Compound & Symmetry & System & Functional & Average isomer shift relative to Ir metal [mm/s] \\
\hline
tetragonal La5Ir3 & P4/ncc & Ir-193 Mossbauer data & r2SCAN & 2.58 \\
triclinic SrIrO3 & P-1 & Ir-193 Mossbauer data & r2SCAN & -1.16 \\
orthorhombic Cr5CoIr6 & Immm & Ir-193 Mossbauer data & r2SCAN & 1.08 \\
tetragonal FeRu2Ir9 & P4/mmm & Ir-193 Mossbauer data & r2SCAN & 0.40 \\
tetragonal Ir4PtAl5 & P4/mmm & Ir-193 Mossbauer data & r2SCAN & -0.34 \\
Hf2Ir3Zn2 & C2/m & 193Ir Mössbauer spectrum & r2SCAN & 0.39 \\
tetragonal Ti5Ir4Cu & P4/mmm & Ir-193 Mossbauer data & r2SCAN & 1.50 \\